Simulation summary

We ran PBEsol+SOC on NdNi₄Ag (#216) (remark: doubtful: the run may have ended in a false, metastable or unconverged electronic or spin state) and found that its total spin moment per formula unit is 0.06 μB. When Lu$_{12}$OsTa$_3$O$_{28}$ (C2, #5) is calculated with DFT-r2SCAN, the total magnetization per formula unit is 0.00 Bohr magnetons. We ran DFT-r2SCAN on Fe3Al (I4/mmm) and found that its total spin moment is 7.4 μB per formula unit. We ran DFT-PBE on Ruddlesden-Popper barium orthostannate (I4/mmm, #139) and found that its magnetic moment per formula unit is 0.00 μB. When UCuP$_2$ (I4/mmm, #139) is calculated with DFT-r2SCAN, the net magnetic moment is 2.29 μB per formula unit. When TiCuSi (P4/nmm) is calculated with DFT-PBE, the total magnetic moment per formula unit is 0.00 μB. When Na$_3$Sc$_3$Zr$_2$Se$_{10}$ (C2/m, #12) is calculated with r²SCAN+rVV10, the total spin moment is 0.00 μB/formula unit. We ran r²SCAN+rVV10 on La$_3$CTe (P2$_1$/m, #11) and found that its magnetic moment per formula unit is 0.81 μB. When Li2O2 (C2/m) is calculated with DFT-r2SCAN, the magnetic moment is 0.00 μB/formula unit. When KIr$_4$B$_4$ (P4$_2$/n, #86) is calculated with DFT-r2SCAN, the net moment per formula unit is 0.00 μB. When Ge(TeO$_3$)$_2$ (P2$_1$/c, #14) is calculated with DFT-HSE06, the M$_{tot}$ is 0.00 μB per formula unit. We ran DFT-r2SCAN on SrMn$_3$Ni$_4$O$_{12}$ (Im$\bar{3}$, #204) (remark: another spin order may be lower) and found that its magnetic moment is 15.0 μB per formula unit. We ran r²SCAN+rVV10 on LaCuAcO$_4$ (I4mm, #107) and found that its magnetic moment is 0.00 μB/formula unit. When Cs$_4$RhO$_4$ (I4/m, #87) is calculated with DFT-PBEsol (remark: not the ground state), the M$_{tot}$ is 3.00 μB per formula unit. When Cs$_2$Tl$_5$SbF$_{10}$ (P4mm, #99) is calculated with r²SCAN+rVV10, the total magnetic moment per formula unit is 0.00 μB. When Li2OsO4 (P-1) is calculated with DFT-r2SCAN, the total magnetization per formula unit is 0.00 Bohr magnetons. We ran optB86b-vdW on Hg$_3$(BF$_4$)F (P1, #1) and found that its total spin moment per formula unit is 0.00 μB. We ran OFR2 on TaNbFe6 (P4/mmm) (remark: another spin order may be lower) and found that its total magnetic moment is 6.01 μB/formula unit. When LaRu4B4 (P42/nmc) is calculated with DFT-r2SCAN, the magnetic moment is 0.00 μB per formula unit. When ZrTi3Si2 (Fmm2) is calculated with DFT-r2SCAN, the total magnetic moment is 0.00 μB/formula unit. We ran DFT-r2SCAN on CaPdPo (F$\bar{4}$3m, #216) and found that its total spin moment is 0.00 μB per formula unit. We ran vdW-DF-cx on V$_2$MoS$_4$Se$_2$ (P3m1, #156) (remark: other calculations of this phase find no net moment) and found that its net moment is 1.51 μB/formula unit. We ran DFT-r2SCAN on NaSiAsO$_5$ (P1, #1) and found that its magnetic moment is 0.00 μB per formula unit. We ran r²SCAN+U on copper(II) oxide (CuO) (P4$_2$/m, #84) and found that its total magnetic moment is 0.00 μB/formula unit. When BiGaCrO6 (P42nm) is calculated with DFT-r2SCAN, the total magnetic moment is 0.00 μB/formula unit. When NiPt (P$\bar{6}$m2, #187) is calculated with vdW-DF-cx, the magnetic moment is 1.04 μB per formula unit. When AgHg$_2$BS$_4$ (Pmn2$_1$, #31) is calculated with r²SCAN+rVV10, the net magnetic moment is 0.00 μB/formula unit. When Na$_2$LuIO$_6$ (P2$_1$/c, #14) is calculated with DFT-PBE, the total spin moment per formula unit is 0.00 μB. When Rb$_3$CrTe$_4$ (I$\bar{4}$3m, #217) is calculated with WC (remark: another spin order may be lower), the total magnetization per formula unit is 1.02 Bohr magnetons. We ran r²SCAN+rVV10 on AgMgHgAlO$_4$ (P2/m, #10) and found that its total magnetic moment per formula unit is 0.00 μB. When La$_4$Fe$_3$Al$_{16}$ (P4/mmm, #123) is calculated with DFT-r2SCAN, the net moment is 0.00 μB/formula unit. We ran HSEsol on Ti$_2$MoCo (P4/mmm, #123) and found that its net moment per formula unit is 0.35 μB.